DFT results

- HoFe2Si2 in I4/mmm, #139: r2SCAN meta-GGA ⟨ε<sub>2</sub>^inter⟩ (800–2500 nm) 27
- PdIn6Bi2 in P-62m: r²SCAN+rVV10 Pd 4d PDOS at E<sub>F</sub> (states/eV/Pd atom) 0.16, In 5s PDOS at E<sub>F</sub> (states/eV/In atom) 0.14, In 5p PDOS at E<sub>F</sub> (states/eV/In atom) 0.26, Bi 6s PDOS at E<sub>F</sub> (states/eV/Bi atom) 0.056, Bi 6p PDOS at E<sub>F</sub> (states/eV/Bi atom) 0.40
- Na3MnH6 in R-3, biaxially strained by -2.4% in the (11-20) plane: CHGNet 0.3.0 (machine-learned potential) lowest zone-center optical phonon frequency (negative if imaginary) 77.60 1/cm
- Rb2ThF6 in P-62m, holes: r²SCAN with spin–orbit coupling (remark: The holes are so heavy that they may hop rather than move in bands, which the calculation assumes) Seebeck coefficient at 600 K and a carrier concentration of 1e+18 cm⁻³ 862 uV/K, Seebeck coefficient at 600 K and a carrier concentration of 1e+19 cm⁻³ 663 uV/K, Seebeck coefficient at 600 K and a carrier concentration of 1e+20 cm⁻³ 465 uV/K, Seebeck coefficient at 600 K and a carrier concentration of 1e+21 cm⁻³ 269 uV/K
- As<sub>2</sub>Se<sub>3</sub> in No. 166: r²SCAN+D4 formation energy -0.1 eV atom⁻¹; vs experiment: As2Se3 (phase not stated): formation enthalpy = -102.51 kJ/mol, or -0.21249 eV/atom (single crystal, 298.15 K)
- AsCdISr in No. 166: r²SCAN+D3(BJ) computed minimum vertical band gap 1.103 eV
- Br<sub>2</sub>FRbSn in No. 11: r²SCAN+rVV10 shifted to the HSE06 gap n (λ = 589 nm, E at 42° to c) 1.90, refractive index at 589 nm for light polarized at 24° to a 2.16, b-axis refractive index at 589 nm 2.27
- AgTaTe4 in P-1: HSE06 hybrid DFT computed bandgap energy 0.0 eV
- SrCuCrTe3 in P21/m: r²SCAN+rVV10 m<sub>e</sub>* 2.00 m_0
- (100)-oriented MgP<sub>4</sub>Si<sub>2</sub>Sr surface in No. 82, outermost layer P, subsurface P and SrMgSi<sub>2</sub>: r2SCAN meta-GGA E − E<sub>VBM</sub> of occupied surface states 0.27 eV, energy of the lowest unoccupied surface state below the CBM 0.27 eV, isotropic part of the surface stress tensor (positive for tension) 1.4 N/m
- titanium zirconium nitride Ti<sub>4</sub>ZrN<sub>4</sub> in No. 87, (001) biaxial strain, ε = -1.5%: HSE06 hybrid DFT density of states N(E) averaged over approximately E<sub>F</sub> ± 0.2 eV 0.369 states/eV per atom, strain energy 7.861 meV atom⁻¹, mean in-plane stress (negative in compression) -8.148 GPa
- Cu2CdSiS4 in Pmn21, at 5 GPa: r2SCAN meta-GGA static k value 9
- Zr<sub>3</sub>Rh<sub>2</sub>Cu intermetallic in No. 65: r2SCAN meta-GGA density of states at the Fermi level 0.73 per eV per atom
- C<sub>11</sub>H<sub>16</sub>NO<sub>5</sub>P in No. 4: r²SCAN+rVV10 V<sub>zz</sub> at the P nucleus 4.23 ×10²¹ V/m², η<sub>Q</sub>(P) 0.44, V<sub>zz</sub> at the N nucleus 2.92 ×10²¹ V/m², η<sub>Q</sub>(N) 0.52, N quadrupolar coupling magnitude 1.44 MHz, highest ν<sub>NQR</sub>(N) 1.27 MHz
- sodium boride NaB<sub>6</sub> in No. 221: DFT (PBEsol) ρ<sub>calc</sub> 2.04 g/cc, energy above the convex hull of competing phases 74 meV atom⁻¹, D(E<sub>F</sub>) 0.18 per eV per atom; vs experiment: NaB6 (phase not stated): density = 2.12 g/cm³ (300 K, pycnometric)
- Ba4PdRe2O12 in C2/m: r2SCAN meta-GGA Ba 5p electron count per atom (filled states) 5.9, centroid of the occupied Ba 5p PDOS (E<sub>VBM</sub> = 0) -11.48 eV, Pd 4d electron count per atom (filled states) 8.5, centroid of the occupied Pd 4d PDOS (E<sub>VBM</sub> = 0) -1.90 eV, Re 5d electron count per atom (filled states) 3.9, centroid of the occupied Re 5d PDOS (E<sub>VBM</sub> = 0) -5.80 eV
- pyrite-type O<sub>2</sub>Ru, C<sub>O</sub> center, 1/16 substitution: HSE03 (remark: doubtful: the cell isn't fully relaxed) density of states N(E) averaged over approximately E<sub>F</sub> ± 0.4 eV 0.331 states/eV per atom
- AsCu<sub>2</sub>FeO<sub>6</sub> in No. 1: r²SCAN+U vibrational free energy at 50 K 67 meV atom⁻¹, vibrational free energy at 100 K 66 meV atom⁻¹, vibrational free energy at 200 K 58 meV atom⁻¹, vibrational free energy at 298 K 43 meV atom⁻¹, vibrational free energy at 600 K -38 meV atom⁻¹, vibrational free energy at 1000 K -202 meV atom⁻¹
- Al<sub>4</sub>MgP<sub>6</sub>Si in No. 24: r2SCAN meta-GGA lattice contribution to the thermal conductivity along a at room temperature (Boltzmann transport, r2SCAN functional) 43.95 W m-1 K-1, component of the lattice thermal conductivity tensor along b at room temperature (DFT-r2SCAN, BTE) 46.97 W m-1 K-1, κ<sub>L</sub> along c at room temperature (r2SCAN-BTE) 32.76 W m-1 K-1, Λ at κ<sub>cum</sub>/κ<sub>L</sub> = 0.5 (r2SCAN phonon BTE, 300 K) 211.0 nm, isotopically pure average lattice thermal conductivity at room temperature (r2SCAN, BTE) 41.81 W m-1 K-1, four-phonon (4ph) share of scattering among the phonons responsible for heat transport at room temperature from the Peierls–Boltzmann equation in r2SCAN 7.2 %
- In (101) bonded to K2NiF4-type Sr<sub>2</sub>TiO<sub>4</sub> (001): r²SCAN+rVV10 with HSE06 band edges electron injection barrier 0.23 eV
- ramsdellite O<sub>2</sub>Ti, non-spin-polarized: r2SCAN meta-GGA ρ<sub>calc</sub> 3.90 g/cc, cohesive energy per atom 6.72 eV atom⁻¹; vs experiment: O2Ti (O2Ti-R (ramsdellite), Pnma): density = 3.87 g/cm³; O2Ti (phase not stated): cohesive energy = 1913 kJ/mol, or 6.609 eV per atom (standard enthalpy of atomisation at 298 K)
- strontium bismuth nickel oxide Sr<sub>2</sub>BiNiO<sub>6</sub> in No. 87: r²SCAN+U root-mean-square displacement of oxygen along the c axis at 298 K 0.101 Å, 298 K rms displacement ⟨u_⊥c²⟩^(1/2) of oxygen atoms 0.094 Å
- La<sub>2</sub>Ni<sub>3</sub>/ZnO (0001) interface: r²SCAN with HSE06 band edges (remark: this method failed its lab check) electron injection barrier -0.46 eV, hole injection barrier 2.96 eV
- strontium indium neptunium fluoride SrIn<sub>2</sub>NpF<sub>8</sub> in No. 47: r²SCAN shifted to the HSE06 gap computed optical absorption onset relative to E<sub>g</sub> 0.35 eV, photon energy at which the direct absorption coefficient reaches 10 μm⁻¹ 4.24 eV, direct-transition absorption coefficient α(589 nm) 0.071 per μm, ideal solar cell efficiency η (thickness L = 0.5 μm, direct absorption) 13.3 %